Q: What does DFT-r2SCAN give for cubic CuRhScY (space group F-43m, No. 216)?
A: The reflectance dip wavelength is 420 nm and the reflectance R(λ_dip) is 34 %.

Task: estimate the DFT-r2SCAN result for monoclinic Y6CO3N2 (space group C2/m, No. 12).
Answer: reflectance dip wavelength 590 nm and reflectance R(λ_dip) 2 %

Task: estimate the r²SCAN+rVV10 result for triclinic C20H20AsF6O4S8 (space group P-1, No. 2).
Answer: reflectance dip wavelength 670 nm and reflectance R(λ_dip) 6 %

Q: What does DFT-r2SCAN give for tetragonal Al2Pd3Sc (space group P4/mmm, No. 123)?
A: The reflectance dip wavelength is 430 nm and the reflectance R(λ_dip) is 31 %.

Task: estimate the r²SCAN+rVV10 result for monoclinic Bi4YLa2Ca (space group P2/m, No. 10).
Answer: reflectance dip wavelength 520 nm and reflectance R(λ_dip) 29 %

Task: estimate the DFT-r2SCAN result for hexagonal Al3PtCa2 (space group P63/mmc, No. 194).
Answer: reflectance dip wavelength 520 nm and reflectance R(λ_dip) 50 %

Task: estimate the DFT-r2SCAN result for orthorhombic Al4AgSr3 (space group Pmmn, No. 59).
Answer: reflectance dip wavelength 430 nm and reflectance R(λ_dip) 48 %

Q: What does DFT-r2SCAN give for cubic SnGaRhRu (space group F-43m, No. 216)?
A: The reflectance dip wavelength is 430 nm and the reflectance R(λ_dip) is 36 %.

Task: estimate the DFT-r2SCAN result for Tm2Zn17 (space group R-3m).
Answer: reflectance dip wavelength 600 nm and reflectance R(λ_dip) 58 %

Q: What does r²SCAN+rVV10 give for BaLa5S6 (space group C2/m)?
A: The reflectance dip wavelength is 390 nm and the reflectance R(λ_dip) is 5 %.

Task: estimate the DFT-r2SCAN result for CaRuGa4 (space group Pmma).
Answer: reflectance dip wavelength 580 nm and reflectance R(λ_dip) 48 %

Task: estimate the DFT-r2SCAN result for orthorhombic PtPdLaSr (space group Amm2, No. 38).
Answer: reflectance dip wavelength 570 nm and reflectance R(λ_dip) 41 %

Task: estimate the DFT-r2SCAN result for CrIr5P (space group P4/mmm).
Answer: reflectance dip wavelength 520 nm and reflectance R(λ_dip) 54 %

Q: What does DFT-r2SCAN give for hexagonal Lu2CTe (space group P63/mmc, No. 194)?
A: The reflectance dip wavelength is 390 nm and the reflectance R(λ_dip) is 26 %.

Q: What does DFT-r2SCAN give for Ca2CuAu3Sn4 (space group P-4m2)?
A: The reflectance dip wavelength is 600 nm and the reflectance R(λ_dip) is 43 %.

Q: What does r²SCAN+rVV10 give for tetragonal plutonium ditelluride (space group P4/nmm, No. 129)?
A: The reflectance dip wavelength is 520 nm and the reflectance R(λ_dip) is 28 %.

Task: estimate the DFT-r2SCAN result for hexagonal Sn3Pt2Y3 (space group P-62m, No. 189).
Answer: reflectance dip wavelength 520 nm and reflectance R(λ_dip) 49 %

Q: What does DFT-r2SCAN give for hexagonal AuPtSr2P2 (space group P-6m2, No. 187)?
A: The reflectance dip wavelength is 660 nm and the reflectance R(λ_dip) is 32 %.

Task: estimate the DFT-r2SCAN result for monoclinic Cu2PtMg8 (space group C2/m, No. 12).
Answer: reflectance dip wavelength 720 nm and reflectance R(λ_dip) 72 %

Task: estimate the DFT-r2SCAN result for Ba3Ga2Al4 (space group C2/m).
Answer: reflectance dip wavelength 670 nm and reflectance R(λ_dip) 44 %

Task: estimate the DFT-r2SCAN result for orthorhombic In5Mg5Sr2 (space group Pmmm, No. 47).
Answer: reflectance dip wavelength 520 nm and reflectance R(λ_dip) 66 %

Q: What does r²SCAN+rVV10 give for monoclinic BiPb2Tl3Se6 (space group C2/m, No. 12)?
A: The reflectance dip wavelength is 680 nm and the reflectance R(λ_dip) is 32 %.

Task: estimate the DFT-r2SCAN result for tetragonal AuNiY2C (space group P4/mmm, No. 123).
Answer: reflectance dip wavelength 520 nm and reflectance R(λ_dip) 43 %

Q: What does DFT-r2SCAN give for monoclinic Y6PS5 (space group C2/m, No. 12)?
A: The reflectance dip wavelength is 440 nm and the reflectance R(λ_dip) is 5 %.